Simulation summary

Crystal; Space group; Case; Functional; Remark; Result
triclinic C26H32N6NiO8; P-1, #2; -; HSE06; -; theoretical band gap 3.5 eV
tetragonal Ta3Mn (110); P4/mmm, #123; 6.6 Å thick; HISS+SOC; -; density of electronic states g(E) within roughly 0.2 eV on either side of the Fermi level 0.777 states/eV per atom
AgP3O9; C2221; -; r2SCAN shifted to the HSE06 gap; -; "n_a(589 nm) 1.04; index of refraction for b-polarized light (589 nm) 1.22; refractive index for 589 nm light polarised parallel to the c-axis 2.90"
orthorhombic Na2PbTeO6; Pnn2, #34; -; r2SCAN; -; "hull distance 0.0 meV atom⁻¹; cohesive energy of the solid 3.83 eV atom⁻¹; D_calc 6.02 g/cm^3; formation energy with SOC -1.365 eV atom⁻¹"
orthorhombic Ca2NiSi; Amm2, #38; -; r2SCAN; -; ⟨ε_2^inter⟩ (800–2500 nm) 17
orthorhombic Cd2(BO3)F; Pnma, #62; -; r2SCAN+SOC; -; electronic band gap at the r2SCAN+SOC level 2.31 eV
monoclinic TaS3 (10-1) on orthorhombic V3B4 (001); -; -; r2SCAN+rVV10; -; "interfacial work of separation 2.32 J/m2; d_min (film–substrate) 1.99 angstrom; Φ(TaS3) − Φ(V3B4) 0.850 eV"
monoclinic FePS3; C2/m, #12; geometry optimized at the r²SCAN+rVV10 level; r2SCAN0; -; theoretical band gap 3.8 eV
cubic YPt3 (110) on cubic Cu3TaTe4 (110), lattice match 2; -; -; r2SCAN+rVV10; this method failed a lab check: work of separation; interfacial work of separation 2.08 J/m2
triclinic FrAm(SeO4)2; P-1, #2; -; r2SCAN shifted to the HSE06 gap; -; "refractive index n (λ → ∞) 1.61; electronic dielectric constant 2.60; n(589 nm) 1.63; long-wavelength refractive-index anisotropy 0.022; birefringence at a wavelength of 589 nm 0.021; V_d 52"
Ta4AuC2P; P-6m2; neutral Au-on-Ta antisite (site 1 of 2), 32-atom cell; r2SCAN; -; density of electronic states g(E) within roughly 0.4 eV on either side of the Fermi level 0.386 states/eV per atom
monoclinic TaS3; P21/m, #11; -; HSE06+SOC; -; "Seebeck coefficient at zero doping and T = 300 K -145 μV K⁻¹; Seebeck coefficient at zero doping and T = 600 K -87 μV K⁻¹; Seebeck coefficient at zero doping and T = 900 K -70 μV K⁻¹"
CaPdNpSe3; P21/m; -; r2SCAN; -; "mean Bader atomic volume of calcium 14.2 Å^3; mean Bader atomic volume of palladium 19.6 Å^3; mean Bader atomic volume of neptunium 20.7 Å^3; mean Bader atomic volume of selenium 31.5 Å^3"
rhombohedral Co3PtSi4; R3, #146; in the unit cell of Co3NiSi4; HSE06; -; theoretical band gap 0.0 eV
rhombohedral Na4NiMn3S8; R-3m, #166; -; r2SCAN; -; "number of 3d electrons per nickel atom in filled states 8.4; centroid of the occupied Ni 3d PDOS (E_F = 0) -2.42 eV; number of 3d electrons per manganese atom in filled states 5.2; centroid of the occupied Mn 3d PDOS (E_F = 0) -3.67 eV; number of 3p electrons per sulfur atom in filled states 4.9; centroid of the occupied S 3p PDOS (E_F = 0) -3.22 eV"
triclinic MgReO3; P-1, #2; non-spin-polarized; r2SCAN+U; -; heat of formation -2.2 eV atom⁻¹
monoclinic Rb2CeUN4; P2/m, #10; -; r2SCAN; -; valence-band separation E_v1 − E_v2 0.42 eV
orthorhombic TiRhAs; Pnma, #62; -; r2SCAN; -; "modulus of elasticity in shear 82 GPa; elastic modulus (E) 216 GPa"
rhombohedral WS2; -; tantalum replacing tungsten (Ta_W); DD-RSH-CAM; -; "(0/1−) defect level above the top of the valence band 0.09 eV; (0/1−) defect level below the bottom of the conduction band 1.54 eV"
a-(La2O3)0.361(ZrO2)0.544(TeO2)0.095; -; -; r2SCAN+rVV10; "a learned potential made the glass; this method failed its lab check; its conductivities tend to be low"; "Allen–Feldman thermal conductivity κ_AF at room temperature 0.743 W/m·K; coefficient of thermal diffusivity at room temperature 0.340 mm²/s"
rhombohedral Mg4Zn3O7; R3m, #160; ε_biax = -4.5% in the (11-20) plane; r2SCAN; -; electron effective mass m* 0.39 m_e
ReSbOF9; P21/c; -; r2SCAN+rVV10; -; heat of formation -2.4 eV atom⁻¹
trigonal Ge3N4; P31c, #159; gallium replacing germanium (Ga_Ge); r2SCAN, against HSE06's band edges; -; "acceptor CTL w.r.t. VBM 0.97 eV; min(E_T − E_V, E_C − E_T) for the deepest defect level 0.97 eV; photon energy ħω_max at the maximum of the defect emission band 2.11 eV; classical energy barrier to non-radiative capture at the defect 1.55 eV"
hexagonal Mo2Ir; P-6m2, #187; -; PET-OMat-S (machine-learned potential); -; lowest optical phonon frequency at Γ (imaginary shown as negative) -61.95 cm^-1